formula	space group	case	method	median free path ℓ of the phonons that carry heat [nm]	median group velocity of heat-carrying phonons [km/s]	median τph (heat carriers) [ps]
fibrous red phosphorus (P)	-	calculated at 300 K	r²SCAN+rVV10	37	2.9	12
IrAsS	Pca2_1	calculated at 300 K	r2SCAN	200	3.1	60
Ir3Si4	Pnma	calculated at 300 K	r2SCAN	46	2.4	18
SrGaTaO5	C2/c	at 600 K	r2SCAN	7.6	2.8	2.5
CaTiTeO6	P312	at 600 K	r2SCAN	13	3.1	3.9
ThAg2P2	P-3m1	calculated at 300 K	r2SCAN	22	1.9	11
CrZrTaO6	P4_2nm	calculated at 300 K	r²SCAN+U	53	3.4	11
TaMnFeGe	F-43m	calculated at 300 K	r2SCAN	50	3.0	16
tetragonal spinel manganomanganic oxide	-	calculated at 600 K	r²SCAN+U	23	3.2	6.2
KPrF4	Pnma	calculated at 600 K	r2SCAN	5.7	2.3	2.3
Ca3Al3TaSi2O14 (calcium tantalum aluminum silicate)	P321	calculated at 300 K	r2SCAN	1.8	2.0	0.93
PtSe2 (platinum(IV) selenide)	R-3m	calculated at 600 K	r²SCAN+rVV10	51	2.4	16
Ba2Ni7F18	P-1	calculated at 300 K	r²SCAN+U	32	2.5	9.9
ordered Mg0.5Zn0.5Te	P-4m2	calculated at 300 K	r²SCAN+rVV10	220	1.9	110
Mg2ScCr3S8	R-3m	calculated at 600 K	r2SCAN	64	3.3	16
CuAl5Se8	F-43m	calculated at 300 K	r2SCAN	76	2.9	23
BaAgScS3	P2_1/m	calculated at 300 K	r2SCAN	33	2.4	15
α-elemental tin	Fd-3m	calculated at 600 K	r2SCAN	210	1.9	110
BeSnSb2	I-42d	calculated at 300 K	r²SCAN+rVV10	660	2.1	260
Ge4TeSe3	R3m	at 300 K	r²SCAN+rVV10	8.7	1.7	5.4
FeV(PO4)2F2	P-1	calculated at 300 K	r²SCAN+U	21	3.4	5.5
SrSnV2O8	C2/c	calculated at 300 K	r2SCAN	13	2.5	3.9
GaPSe3S	P1	at 600 K	r²SCAN+rVV10	24	2.1	11
AlPSe	C2/m	at 300 K	r²SCAN+rVV10	47	2.6	17
Ta2FePtSn2	I-42d	calculated at 600 K	r2SCAN	36	2.4	13
ordered Mg0.5Cd0.5S	Pna2_1	calculated at 300 K	r2SCAN	220	2.2	88
DyCoO3	Pnma	at 600 K	r²SCAN+U	32	3.1	7.8
Sm3MnAlS7	P6_3	calculated at 300 K	r2SCAN	50	2.4	16
Sr2SnO(PO4)2	C2/c	calculated at 300 K	r2SCAN	4.6	2.3	2.2
SrCuScTe2Se	Cmcm	calculated at 600 K	r²SCAN+rVV10	11	2.0	5.0
Ba2La2NiTe2O12	R-3	calculated at 300 K	r²SCAN+U	43	2.7	12
Cu2BeGeTe4	I-4	calculated at 300 K	r²SCAN+rVV10	170	2.0	70